Ti4Mn3Ru (Pmmm), -0.8% biaxial strain in the (001) plane by PBEsol+DMFT -> electronic heat capacity coefficient γ 22.384 mJ/(mol K²)